Computed values

Y2LuGaN [P4/mmm]; OFR2; unit cell volume (Z = 1): 100.9 Å³
GeSi5 [I-4m2]; PET-MAD-S 1.6 (machine-learned potential); volume of the unit cell (12 atoms): 246.7 Å³
Zr5Li [P4/mmm]; HSE06; unit cell volume (6 atoms): 134.9 Å³
HfTaSi2 [P4/mmm]; r2SCAN+rVV10; cell volume: 71.07 Å³; number of formula units Z: 1
Ba4TeSI2 [Cmmm]; PBEsol; cell volume V: 610.0 Å³; number of atoms in the cell: 16
PtSnO4(CO2) [P2_1]; r2SCAN+rVV10; unit cell volume: 877.7 Å³; number of atoms in the cell: 72
Cs3ScBr6 [Fm-3m]; MACE-MPA-0+D3(BJ) (machine-learned potential); unit cell volume: 1720 Å³; number of atoms in the cell: 40
Co4Pt [P2_1/m]; r2SCAN+rVV10; unit cell volume (Z = 2): 116.1 Å³
Nb6MoSn [Pm-3]; r²SCAN; volume of the conventional unit cell (8 atoms): 144.9 Å³
B1 yttrium nitride; PET-OMat-S+D3(BJ) (machine-learned potential); conventional cell volume (8 atoms): 115.1 Å³
scandium monosulfide [Immm]; SevenNet-l3i5 (machine-learned potential); volume of the conventional unit cell (4 atoms): 71.25 Å³
YSbS [P4/nmm]; PBEsol; volume of the conventional unit cell (Z = 2): 138.2 Å³
cubic Na3Sb [Fm-3m]; TPSS; unit cell volume: 426.4 Å³; number of atoms in the cell: 16; volume per atom: 26.65 Å³
Cs2Cu3Au3S4 [P-3m1]; r2SCAN+rVV10; cell volume V: 647.3 Å³; number of atoms in the cell: 24
Zr5TaC6 [C2/m]; r2SCAN+rVV10; conventional cell volume (Z = 2): 302.9 Å³; volume per atom: 12.62 Å³
CdSnO2 [P4mm]; rev-vdW-DF2; volume of the unit cell (4 atoms): 69.65 Å³; volume per atom: 17.41 Å³
Cs2LiGaH6 [P-3m1]; PBE; unit cell volume: 167.0 Å³; number of formula units Z: 1
Fe2PtPdNi4 [Amm2]; PBEsol; conventional cell volume: 190.3 Å³; number of formula units Z: 2
TaMo [Cmme]; AM05; volume of the unit cell: 130.8 Å³; number of formula units Z: 4
Ti2TaVC2 [Cm]; PBEsol; unit cell volume (Z = 2): 150.5 Å³
KPdRhF6 [Imma]; r²SCAN; cell volume (36 atoms): 577.8 Å³
farringtonite trimagnesium phosphate [P2_1/c]; AM05; unit-cell volume: 324.2 Å³; number of formula units Z: 2; volume per atom: 12.47 Å³
CdCo3Ge2 [P6/mmm]; PBEsol; cell volume (6 atoms): 85.04 Å³
magnesium orthogermanate [Imma]; rigid-ion Morse (force field); unit cell volume (28 atoms): 294.3 Å³
Hg5S3Se2 [R3m]; Stillinger-Weber (force field); conventional cell volume (hexagonal axes, 30 atoms): 787.9 Å³
SrSnSO6 [P312]; PBEsol; unit cell volume (9 atoms): 114.9 Å³
CdZn4Te5 [R3m]; PET-OMAD-S (machine-learned potential); conventional cell volume (hexagonal axes, 30 atoms): 876.2 Å³; volume per atom: 29.21 Å³
Mo4RhPt [F-43m]; PBEsol; cell volume (24 atoms): 370.6 Å³
Sn2GeO6 [P4_2/mnm]; r²SCAN; unit-cell volume: 200.0 Å³; number of atoms in the cell: 18; volume per atom: 11.11 Å³
Cs2PdC2 [P-3m1]; PBEsol; volume of the conventional unit cell (5 atoms): 140.8 Å³; volume per atom: 28.16 Å³
zirconium tin carbide MAX phase; LDA; cell volume V (Z = 2): 137.5 Å³
Sr3Al3Si2VO14 [P321]; PBEsol; unit cell volume (23 atoms): 282.1 Å³; volume per atom: 12.26 Å³